Simulation summary

crystal; space group; theory; interstitial electron count per f.u.
Mg5 Zr7; Cm; r2SCAN meta-GGA; 0.10
Ba1 In1 Sr2; Immm; r2SCAN meta-GGA; 0.03
P1 Si2 Sr5; I4/mcm; r2SCAN meta-GGA; 0.34